Crystal; Symmetry; Theory; Remark; Result
In3Ga3P4Sb2; P3m1; HISS+SOC; -; "unit-cell volume (12 atoms) 303.3 Å³; volume per atom 25.27 Å³"
SrLaCoO4 (strontium lanthanum cobalt oxide); Cmcm; PW91; doubtful; "unit-cell volume 368.3 Å³; number of formula units Z 4; volume per atom 13.16 Å³"
Hf3Zr intermetallic; Pm-3m; HSE06 hybrid DFT; -; "unit-cell volume 92.37 Å³; number of formula units Z 1"
WMo2; P-3m1; DFT-LDA; -; "unit-cell volume (3 atoms) 45.50 Å³; volume per atom 15.17 Å³"
C15 ZrCo2; -; r2SCAN meta-GGA; -; unit-cell volume (24 atoms) 319.8 Å³
monoclinic InSe; -; PET-OMat-S+D3(BJ) (machine-learned potential); -; "unit-cell volume 201.8 Å³; number of atoms in the cell 8"
K3SbS4; I-43m; DFT (PBE); -; "unit-cell volume (Z = 2) 486.2 Å³; volume per atom 30.39 Å³"
SrFe2AmO6 (strontium iron americium oxide); Pmn21; r2SCAN+U; -; "unit-cell volume (20 atoms) 236.6 Å³; volume per atom 11.83 Å³"